DFT results

monoclinic C₁₆H₁₂BClN₂ in P2₁ was studied in r2SCAN+rVV10, where its hull distance equals 208 meV per atom, its cohesive energy per atom equals 5.36 eV atom⁻¹ and its crystallographic density D_x equals 1.50 g cm⁻³.

Within r2SCAN, monoclinic Cs₃Rb₂OsO₆ in C2/m is found to have a hull distance of 6 meV per atom, a cohesive energy per atom of 3.87 eV atom⁻¹, a crystallographic density D_x of 5.77 g cm⁻³ and an energy of formation including the spin-orbit interaction of -1.478 eV atom⁻¹.

Within r2SCAN+U, monoclinic Y₂Cr₂O₇ in C2/m is found to have a hull distance of 107 meV per atom and a crystallographic density D_x of 4.19 g cm⁻³.

tetragonal K₂RaU₂O₇ in I4/mmm was studied in r2SCAN+U, where its hull distance equals 0.0 meV per atom and its crystallographic density D_x equals 6.90 g cm⁻³.

Within r2SCAN+rVV10, C19H13NO in P-1 is found to have a hull distance of 178 meV per atom, a cohesive energy per atom of 5.46 eV atom⁻¹ and a crystallographic density D_x of 1.45 g cm⁻³.

monoclinic LiAu₂F₈ in C2/m was studied in r2SCAN+rVV10, where its hull distance equals 50 meV per atom, its cohesive energy per atom equals 2.99 eV atom⁻¹, its crystallographic density D_x equals 6.62 g cm⁻³ and its energy of formation including the spin-orbit interaction equals -1.533 eV atom⁻¹.

Within r2SCAN, LaCe2CuN4 in Cmcm is found to have a hull distance of 0.0 meV per atom, a cohesive energy per atom of 5.70 eV atom⁻¹ and a crystallographic density D_x of 7.45 g cm⁻³.

monoclinic C₁₀H₈Cl₂N₂OPb in C2 was studied in r2SCAN+rVV10, where its hull distance equals 278 meV per atom, its cohesive energy per atom equals 4.93 eV atom⁻¹, its crystallographic density D_x equals 2.55 g cm⁻³ and its energy of formation including the spin-orbit interaction equals -0.170 eV atom⁻¹.